Computed values

Na3VO4 (space group I-42m)
functional: DFT (r2SCAN)
volumetric mass density: 2.59 g/cm³
energy above the convex hull of competing phases: 22 meV atom⁻¹
atomisation energy per atom: 4.73 eV atom⁻¹
measured: Na3VO4 (cubic): density = 2.722 g/cm³

ScFe2Co3 (space group P4/mmm)
functional: DFT (r2SCAN)
volumetric mass density: 7.26 g/cm³
energy above the convex hull of competing phases: 49 meV atom⁻¹
atomisation energy per atom: 4.79 eV atom⁻¹
Fermi-level density of states: 0.17 per eV per atom

Cs<sub>3</sub>Sn<sub>2</sub>H<sub>4</sub>F<sub>7</sub> (space group C2/m)
functional: r2SCAN+rVV10
volumetric mass density: 3.56 g/cm³
energy above the convex hull of competing phases: 117 meV atom⁻¹
atomisation energy per atom: 3.53 eV atom⁻¹

skutterudite iridium triantimonide
functional: DFT (r2SCAN)
volumetric mass density: 9.13 g/cm³
energy above the convex hull of competing phases: -77 meV atom⁻¹
atomisation energy per atom: 4.09 eV atom⁻¹
measured: density = 9.35 g/cm³ (skutterudite, 298 K, X-ray density)

Co2Mn3O8 (space group Pmn21)
functional: r2SCAN+U
volumetric mass density: 5.18 g/cm³
energy above the convex hull of competing phases: -9 meV atom⁻¹
measured: density = 5.13 g/cm³ (orthorhombic)

K<sub>2</sub>Pt<sub>3</sub>Pb (space group P6<sub>3</sub>/mmc)
functional: DFT (r2SCAN)
volumetric mass density: 11.06 g/cm³
atomisation energy per atom: 3.82 eV atom⁻¹
Fermi-level density of states: 0.38 per eV per atom

Nd4Ni2PbSb3 (space group Cmm2)
functional: DFT (r2SCAN)
volumetric mass density: 7.78 g/cm³
energy above the convex hull of competing phases: 42 meV atom⁻¹
Fermi-level density of states: 0.36 per eV per atom

Cs<sub>3</sub>LiBS<sub>4</sub> (space group P-1)
functional: DFT (r2SCAN)
volumetric mass density: 3.11 g/cm³
atomisation energy per atom: 3.61 eV atom⁻¹

nickel manganite (NiMn<sub>2</sub>O<sub>4</sub>) (space group Cmc2<sub>1</sub>)
functional: r2SCAN+U
volumetric mass density: 5.75 g/cm³
energy above the convex hull of competing phases: 80 meV atom⁻¹

SmNiO<sub>2</sub>(OH) (space group Pmc2<sub>1</sub>)
functional: r2SCAN+U
volumetric mass density: 7.11 g/cm³
energy above the convex hull of competing phases: 127 meV atom⁻¹

CsCl-type potassium iodide
functional: DFT (r2SCAN)
volumetric mass density: 3.48 g/cm³
energy above the convex hull of competing phases: 60 meV atom⁻¹
atomisation energy per atom: 2.70 eV atom⁻¹
measured: KI (Fm-3m): density = 3.127 g/cm³ (single crystal), cohesive energy = 124.3 kcal/mol (298 K)

ReBe2 (space group P63/mmc)
functional: DFT (r2SCAN)
volumetric mass density: 11.61 g/cm³
energy above the convex hull of competing phases: -208 meV atom⁻¹
atomisation energy per atom: 5.45 eV atom⁻¹
Fermi-level density of states: 0.33 per eV per atom
measured: density = 11.632 g/cm³ (X-ray density)